First-principles data

Formula  Space group  Functional  Result
rhombohedral SrBiMnFeO₆  No. 146  r²SCAN+U  conventional cell volume (hexagonal axes, Z = 3) 350.7 Å³; volume per atom 11.69 Å³
monoclinic ordered MgS₀.₂₅Se₀.₂₅Te₀.₅  No. 6  AM05  conventional cell volume (8 atoms) 234.9 Å³
CrO2H  Pnnm  r2SCAN  conventional cell volume 61.12 Å³; number of atoms in the cell 8
rhombohedral Sc₄Ru₃Ga  No. 166  PBEsol  conventional cell volume (hexagonal axes, 24 atoms) 392.2 Å³; volume per atom 16.34 Å³
orthorhombic CdCoO₂  No. 65  PBE  conventional cell volume 94.36 Å³; number of atoms in the cell 8
triclinic Al₈C₂S₃O₅  No. 1  HSE06  conventional cell volume 260.5 Å³; number of atoms in the cell 18; volume per atom 14.47 Å³
monoclinic PbGeO₃  No. 8  LDA  conventional cell volume (Z = 4) 286.2 Å³; volume per atom 14.31 Å³
orthorhombic RbCN  No. 59  LDA  conventional cell volume (Z = 2) 141.3 Å³; volume per atom 23.56 Å³